First-principles data

cubic YB<sub>6</sub>(110) on top of tetragonal PbTiO<sub>3</sub>(100)
functional: r2SCAN+rVV10
remark: this method failed a lab check: work of separation
work per unit area to separate the interface into two free surfaces: 2.10 J/m²

Im-3m W(110) on P42/mnm MoO2(100), fit 2
functional: r2SCAN+rVV10
work per unit area to separate the interface into two free surfaces: 3.22 J/m²
shortest interatomic distance across the interface: 2.03 Å
contact potential difference (CPD): -1.16 eV

cubic TaIr<sub>3</sub>(111) on top of cubic PtSn<sub>2</sub>(111)
functional: r2SCAN+rVV10
work per unit area to separate the interface into two free surfaces: 2.42 J/m²
shortest interatomic distance across the interface: 2.63 Å
contact potential difference (CPD): 1.20 eV

LaOBr(001) (matlockite structure)–Cu(001) interface
functional: r2SCAN+rVV10
remark: this method failed a lab check: a work of adhesion's change between two substrates
reversible work per unit area to separate the interface into two free surfaces: 0.44 J/m²
W<sub>ad</sub> (capped at 2γ_metal): 0.44 J/m²
contact angle θ: 142 deg